First-principles data

cubic TiTaWAl (F$\bar{4}$3m) | r²SCAN | formation energy -0.2 eV per atom
monoclinic SrCa$_{2}$MnBr$_{8}$ (P2/m) | r2SCAN+U+rVV10 | formation energy -2.0 eV per atom
RbLiCdTe2 (I-4m2) | r2SCAN+rVV10 | formation energy -1.0 eV per atom
LiCuPu2O8 (Cmmm) | r²SCAN | formation energy -2.2 eV per atom